Computed values

1. Cd3FeCu2O6 (No. 12): HSE12s net magnetic moment 0.50 μB per atom
2. MnCr2TeO8 (No. 65): r2SCAN+U net magnetic moment 0.00 μB per atom
3. Ca5Bi3 (No. 193): r2SCAN+rVV10 (remark: the magnetic order is undecided) net magnetic moment 0.12 μB per atom
4. CdI2-type TiCl2: optB88-vdW (remark: in its own antiferromagnetic order) net magnetic moment 0.00 μB per atom
5. TiBe12 (I4/mmm): GGA-PBEsol net magnetic moment 0.00 μB per atom
6. L21 Ni2HfSn: r²SCAN net magnetic moment 0.00 μB per atom
7. Sr8La (No. 139): r²SCAN net magnetic moment 0.07 μB per atom
8. Ca2CoIr3Ge4 (No. 115): r²SCAN net magnetic moment 0.00 μB per atom